Mn₃Ga₂Al₂ [C2/m] was studied in r²SCAN, where its calculated density equals 6.01 g/cm³, its energy above the convex hull of competing phases equals 37 meV/atom, its cohesive energy per atom equals 3.45 eV per atom and its density of states at the Fermi energy equals 0.38 per eV per atom. Mg31GaAsSe31 [R3m] was studied in HSEsol, where its calculated density equals 3.36 g/cm³. Within r2SCAN+rVV10, amorphous tantalum zinc tungsten oxide (Zn/(Ta+Zn+W) = 0.18, W/(Ta+Zn+W) = 0.09) (remark: a learned potential made the glass) is found to have a mass density (ρ) of 7.031 g/cm³, a modulus of elasticity of 80.605 GPa, an avg. CN of cations of 5.331, an average bond length of 1.954 Å and a formation energy per atom of -2.773 eV per atom. Within a learned potential, a-SiAlYON (23.9 at.% Si, 11.6 at.% Al, 1.9 at.% Y, 52 at.% O and 10.7 at.% N) is found to have a mass density (ρ) of 2.715 g/cm³, a number density n of 76.728 atoms/nm³ and a cation coordination number (average) of 4.187. Within r2SCANh, ordered Hg₀.₈Zn₀.₂Se [R3m] is found to have a calculated density of 7.51 g/cm³ and an energy above the convex hull of competing phases of 20 meV/atom. In experiments on BiOF (zavaritskite, P4/nmm), the density is 9.21 g/cm³ (from X-ray cell). BiOF [Pbcm] was studied in r²SCAN, where its calculated density equals 9.16 g/cm³, its energy above the convex hull of competing phases equals -25 meV/atom and its cohesive energy per atom equals 3.95 eV per atom. Within r2SCAN+rVV10, Ag₂ZnSnS₃ [P2₁] is found to have a calculated density of 5.59 g/cm³, an energy above the convex hull of competing phases of 28 meV/atom and a cohesive energy per atom of 3.43 eV per atom. amorphous lanthanum titanium tantalum silicon oxide (Ti/(La+Ti+Ta+Si) = 0.26, Ta/(La+Ti+Ta+Si) = 0.24, Si/(La+Ti+Ta+Si) = 0.21) was studied in r2SCAN+rVV10 (remark: a learned potential made the glass), where its mass density (ρ) equals 5.605 g/cm³, its modulus of elasticity equals 91.026 GPa, its avg. CN of cations equals 5.847, its average bond length equals 2.123 Å and its formation energy per atom equals -3.329 eV per atom. Within r2SCAN+rVV10, ZnPt₃O₆ [Cmmm] is found to have a calculated density of 11.16 g/cm³, an energy above the convex hull of competing phases of -35 meV/atom and a cohesive energy per atom of 4.61 eV per atom. Sc₃HfIr₄ [I4/mmm] was studied in r²SCAN (remark: elastically unstable), where its calculated density equals 13.3 g/cm³. Within r2SCAN+rVV10, amorphous germanium bismuth aluminum oxide (Bi/(Ge+Bi+Al) = 0.24, Al/(Ge+Bi+Al) = 0.07) (remark: a learned potential made the glass) is found to have a mass density (ρ) of 5.221 g/cm³, a modulus of elasticity of 54.744 GPa, an avg. CN of cations of 4.469, an average bond length of 1.925 Å and a formation energy per atom of -1.749 eV per atom. Within r2SCAN+rVV10, a-Se-Te-Ge (38 at.% Te and 20 at.% Ge, balance Se) (remark: a learned potential made the glass) is found to have a mass density (ρ) of 4.88 g/cm³. Within r2SCAN+rVV10, orthorhombic antiperovskite Sr₃SiO is found to have a calculated density of 4.02 g/cm³, an energy above the convex hull of competing phases of -23 meV/atom and a cohesive energy per atom of 4.22 eV per atom. Within r²SCAN, PbNd₃Hf₃SbO₁₄ [P3₁21] is found to have a calculated density of 8.26 g/cm³ and an energy above the convex hull of competing phases of -6 meV/atom. Pa₂CoAl₃ [P6₃/mmc] was studied in r²SCAN, where its calculated density equals 9.13 g/cm³, its energy above the convex hull of competing phases equals 69 meV/atom, its cohesive energy per atom equals 5.04 eV per atom and its density of states at the Fermi energy equals 0.65 per eV per atom. Within r2SCAN+rVV10, 1T-VSe2 [P-3m1] is found to have a calculated density of 5.63 g/cm³. Within r²SCAN, Hf3CO4 [R-3m] is found to have a calculated density of 11.19 g/cm³, an energy above the convex hull of competing phases of 150 meV/atom and a cohesive energy per atom of 7.73 eV per atom. Li2Pb2PSb [R3m] was studied in PBEsol, where its calculated density equals 6.066 g/cm³, its average nearest-neighbor distance ⟨dNN⟩ equals 2.807 Å, its lattice parameter a equals 4.421 Å, its c-axis length equals 28.20 Å and its mean bond length between the Pb site and its 10 nearest neighbours equals 3.293 Å. Within r²SCAN, ErFe₈Al₄ [I4/mmm] is found to have a calculated density of 6.64 g/cm³, an energy above the convex hull of competing phases of 70 meV/atom and a density of states at the Fermi energy of 0.59 per eV per atom. Ta2CuAl [I4/mmm] was studied in r²SCAN, where its calculated density equals 12.02 g/cm³, its average nearest-neighbor distance ⟨dNN⟩ equals 2.792 Å, its lattice parameter a equals 3.949 Å, its c-axis length equals 8.019 Å and its mean bond length between the Cu site and its 12 nearest neighbours equals 2.807 Å. Within r²SCAN, CdAl₂SnSb₄ [I4̄] is found to have a calculated density of 5.01 g/cm³, an energy above the convex hull of competing phases of 11 meV/atom and a cohesive energy per atom of 2.87 eV per atom. In the lab, CaSe (Fm-3m) shows a density of 3.82 g/cm³ and a cohesive energy of 191 kcal/mol (298 K). zinc-blende CaSe (without spin polarization) was studied in r2SCAN+rVV10, where its calculated density equals 2.84 g/cm³ and its cohesive energy per atom equals 4.45 eV per atom. amorphous zirconium lead barium oxide (Pb/(Zr+Pb+Ba) = 0.37, Ba/(Zr+Pb+Ba) = 0.05) was studied in r2SCAN+rVV10 (remark: a learned potential made the glass), where its mass density (ρ) equals 6.42 g/cm³. Dy₂PdGeO₆ [P2₁/c] was studied in r²SCAN, where its calculated density equals 7.49 g/cm³ and its energy above the convex hull of competing phases equals 41 meV/atom. Within r²SCAN, Sr₂LaO₃ [C2/m] is found to have a calculated density of 5.86 g/cm³, an energy above the convex hull of competing phases of 50 meV/atom, a cohesive energy per atom of 5.65 eV per atom and a density of states at the Fermi energy of 0.11 per eV per atom. Pd₅S [I4/m] was studied in r²SCAN, where its calculated density equals 9.94 g/cm³, its energy above the convex hull of competing phases equals 60 meV/atom, its cohesive energy per atom equals 4.03 eV per atom and its density of states at the Fermi energy equals 0.47 per eV per atom. CuAsO₃ [R3̄] was studied in r²SCAN (remark: elastically unstable), where its calculated density equals 5.89 g/cm³. amorphous Ge20As19Te61 was studied in r2SCAN+rVV10 (remark: a learned potential made the glass), where its mass density (ρ) equals 5.38 g/cm³. Within r²SCAN, Ti-Si-Mo metallic glass (26 at.% Si and 9 at.% Mo, balance Ti) (remark: a learned potential made the glass) is found to have a mass density (ρ) of 4.896 g/cm³, an average coordination number Z of 12, an average bond length of 2.830 Å and a formation energy per atom of -0.363 eV per atom. Within r²SCAN, Co₆Ag₃C [Fmmm] is found to have a calculated density of 8.95 g/cm³, an energy above the convex hull of competing phases of 494 meV/atom, a cohesive energy per atom of 3.96 eV per atom and a density of states at the Fermi energy of 0.62 per eV per atom. Within r²SCAN, RbMn₄O₈ [C2/m] is found to have a calculated density of 5.10 g/cm³, an energy above the convex hull of competing phases of 9 meV/atom, a cohesive energy per atom of 4.87 eV per atom and a density of states at the Fermi energy of 0.24 per eV per atom. Ti₆SnBi₂ [P6̄2m] was studied in r²SCAN, where its calculated density equals 7.667 g/cm³, its average nearest-neighbor distance ⟨dNN⟩ equals 2.762 Å, its lattice parameter a equals 7.279 Å, its c-axis length equals 3.889 Å and its average Ti-site bond length (first coordination sphere) equals 2.989 Å.